Bi₄SeS₄Te (Cm, #8); PET-OMat-S+D3(BJ) (machine-learned potential); unit cell volume 548.9 Å³; number of atoms in the cell 20; volume per atom 27.45 Å³
Mg₆NbV₂Pb₃ (C2/m, #12); r²SCAN; volume of the conventional unit cell 495.2 Å³; number of atoms in the cell 24